Calculated properties

* Ti(0001) on KCl(001) (rock salt structure): r2SCAN+rVV10 equilibrium interface separation d_eq 2.00 Å
* Y15AgTi15MoO56 (R-3m): DFT-HSE06 computed E_gap 2.38 eV
* rubidium zirconium fluoride Rb5Zr2F13 (C2/m, monoclinic): DFT-r2SCAN mean atomic volume 19.0 A^3/atom
* ordered Sn0.5Ge0.5C (Cmmm, orthorhombic): AM05 computed E_gap 1.63 eV